Q: What does AM05+SOC give for IrIn2 [Fm-3m]?
A: The unit-cell volume (12 atoms) is 252.6 Å³.

Task: estimate the PET-MAD-S 1.6 (machine-learned potential) result for PbAg2SrS4 [I-42m].
Answer: unit cell volume 380.1 Å³ and number of atoms in the cell 16

Task: estimate the r2SCAN+SOC result for ZrNbTi2Si4 [Pm].
Answer: volume of the unit cell (8 atoms) 125.2 Å³

Q: What does r2SCAN give for In2AuIrMg4 [P-6m2]?
A: The cell volume (Z = 1) is 160.1 Å³.

Task: estimate the r2SCAN+rVV10 result for Tl2HgBr8 [C2/m].
Answer: unit cell volume (22 atoms) 695.9 Å³

Task: estimate the r2SCAN result for Rh3UB [Pm-3m].
Answer: unit cell volume 74.40 Å³ and number of formula units Z 1

Task: estimate the r2SCAN+rVV10 result for Ni2Sc3As3 [Imm2].
Answer: unit cell volume 276.8 Å³ and number of formula units Z 2

Q: What does vdW-DF-cx give for Zr2Ba3S7 [P42/mnm]?
A: The cell volume V (Z = 4) is 1255 Å³.